DFT results

PtNi2CuAl4 [P4mm]
functional: LDA
DOS within ~0.2 eV of EF: 0.322 states/eV per atom

Au2B2SeS3 [C2]
functional: r2SCAN + SOC
thermoelectric power of the undoped crystal along its lowest-resistivity direction at 900 K: -456 uV/K
Seebeck coeff. (intrinsic, 2nd most conductive direction, 900 K): -332 uV/K
intrinsic S at T = 900 K along the principal axis with the smallest σ: -497 uV/K